{"formula": "Mn2HfSnO6 (manganese hafnium tin oxide)", "sg": "R3", "xc": "r2SCAN+U", "shear modulus [GPa]": 84.1, "elastic modulus [GPa]": 219, "lateral contraction ratio ν": 0.30, "density ρ [g/cc]": 6.99, "bulk modulus B [GPa]": 183, "universal anisotropy index (5G_V/G_R + K_V/K_R − 6)": 0.06}
{"formula": "LaMgPdGe2", "sg": "I-4m2", "xc": "DFT (r2SCAN)", "shear modulus [GPa]": 54.6, "elastic modulus [GPa]": 136, "lateral contraction ratio ν": 0.25, "density ρ [g/cc]": 6.79, "bulk modulus B [GPa]": 90.5, "universal anisotropy index (5G_V/G_R + K_V/K_R − 6)": 0.13}
{"formula": "Sn6Te5S", "sg": "C2/m", "xc": "r2SCAN+rVV10", "shear modulus [GPa]": 29.8, "elastic modulus [GPa]": 74.0, "lateral contraction ratio ν": 0.24, "density ρ [g/cc]": 6.30, "bulk modulus B [GPa]": 47.8, "universal anisotropy index (5G_V/G_R + K_V/K_R − 6)": 2.6}
{"formula": "Ca2YMoO6 (calcium yttrium molybdenum oxide)", "sg": "C2/m", "xc": "r2SCAN+U", "shear modulus [GPa]": 67.9, "elastic modulus [GPa]": 177, "lateral contraction ratio ν": 0.30, "density ρ [g/cc]": 4.56, "bulk modulus B [GPa]": 149, "universal anisotropy index (5G_V/G_R + K_V/K_R − 6)": 0.57}
{"formula": "Li4LuSc3C2O4", "sg": "R-3m", "xc": "DFT (r2SCAN)", "shear modulus [GPa]": 102, "elastic modulus [GPa]": 244}
{"formula": "Cr2Ru intermetallic", "sg": "Fd-3m", "xc": "DFT (r2SCAN)", "shear modulus [GPa]": 128, "elastic modulus [GPa]": 331, "lateral contraction ratio ν": 0.30, "density ρ [g/cc]": 9.40, "bulk modulus B [GPa]": 274, "universal anisotropy index (5G_V/G_R + K_V/K_R − 6)": 0.20}
{"formula": "Mg36TcIr17 intermetallic", "sg": "P4/mmm", "xc": "DFT (PBEsol)", "shear modulus [GPa]": 46, "elastic modulus [GPa]": 116}
{"formula": "VRuB3 (vanadium ruthenium boride)", "sg": "Cmcm", "xc": "DFT (r2SCAN)", "shear modulus [GPa]": 174, "elastic modulus [GPa]": 438, "lateral contraction ratio ν": 0.26, "density ρ [g/cc]": 7.13, "bulk modulus B [GPa]": 306, "universal anisotropy index (5G_V/G_R + K_V/K_R − 6)": 0.25}
{"formula": "Hf3TaN (hafnium tantalum nitride)", "sg": "Pm-3m", "xc": "DFT (r2SCAN)", "shear modulus [GPa]": 102, "elastic modulus [GPa]": 257}
{"formula": "Cs2CuNbTe4 (cesium copper niobium telluride)", "sg": "C2", "xc": "DFT (r2SCAN)", "shear modulus [GPa]": 6, "elastic modulus [GPa]": 15}
{"formula": "CaMnP4O12", "sg": "C2/c", "xc": "r2SCAN+U", "shear modulus [GPa]": 27.1, "elastic modulus [GPa]": 68.8, "lateral contraction ratio ν": 0.27, "density ρ [g/cc]": 2.83, "bulk modulus B [GPa]": 48.1, "universal anisotropy index (5G_V/G_R + K_V/K_R − 6)": 1.5}
{"formula": "Ta3Ga2N (tantalum gallium nitride)", "sg": "P4_132", "xc": "DFT (r2SCAN)", "shear modulus [GPa]": 113, "elastic modulus [GPa]": 291, "lateral contraction ratio ν": 0.29, "density ρ [g/cc]": 13.6, "bulk modulus B [GPa]": 228, "universal anisotropy index (5G_V/G_R + K_V/K_R − 6)": 0.06}
{"formula": "Ca3Fe3N5 (calcium iron nitride)", "sg": "P-1", "xc": "DFT (r2SCAN)", "shear modulus [GPa]": 51.0, "elastic modulus [GPa]": 132, "lateral contraction ratio ν": 0.30, "density ρ [g/cc]": 4.07, "bulk modulus B [GPa]": 109, "universal anisotropy index (5G_V/G_R + K_V/K_R − 6)": 0.91}
{"formula": "KNaCdP2O7", "sg": "P2_1/c", "xc": "DFT (r2SCAN)", "shear modulus [GPa]": 15, "elastic modulus [GPa]": 37}
{"formula": "BiNb2S4 (bismuth niobium sulfide)", "sg": "Pmc2_1", "xc": "r2SCAN+rVV10", "shear modulus [GPa]": 21, "elastic modulus [GPa]": 56}
{"formula": "Y7Zr8TaN16 (yttrium zirconium tantalum nitride)", "sg": "P-1", "xc": "DFT (r2SCAN)", "shear modulus [GPa]": 155, "elastic modulus [GPa]": 377}